crystal; symmetry; method; remark; result
Ba3Mg4Ru2; I4/mcm; r²SCAN+rVV10; -; cell volume (Z = 4) 1096 Å³
magnesium sulphide (MgS); F-43m, cubic; DFT (PBEsol); -; "volume of the unit cell 180.2 Å³; number of atoms in the cell 8"
Sr5S4Se; C2/m, monoclinic; DFT (PBEsol); -; unit cell volume (20 atoms) 544.2 Å³
CaThF6; Fm-3m, cubic; hybrid DFT (HSE06); -; "conventional cell volume 727.5 Å³; number of formula units Z 4"
NiAl; P213; hybrid DFT (HSE06); -; cell volume V (Z = 4) 95.92 Å³
Au3TeO3F3; R3, rhombohedral; SevenNet-0 (machine-learned potential); doubtful: it relaxed to a cell whose proportions differ from the given one's by over 8%; "cell volume V (hexagonal axes) 573.4 Å³; number of atoms in the cell 30"
CsRu(AsO4)2; P-3, trigonal; DFT (r2SCAN); -; "unit cell volume 200.4 Å³; number of atoms in the cell 12"
cubic perovskite CsVF3; -; SevenNet-l3i5 (machine-learned potential); -; "unit cell volume 81.94 Å³; number of atoms in the cell 5; volume per atom 16.39 Å³"